DFT results

With HISS, we obtain for Ca2LaYAl4Si4 (C2/m, monoclinic) a unit cell volume of 525.1 Å³ and a number of atoms in the cell of 24.
With r2SCAN meta-GGA, we obtain for Sc2Cr4Fe3C3 (C2/c) a cell volume (48 atoms) of 562.6 Å³.